hexagonal MoW2Te6 (space group P-6m2) / r2SCAN+rVV10 / volume: 26.6 Å³ per atom
Be2PN3 (space group Cc) / HSE / volume: 7.7 Å³ per atom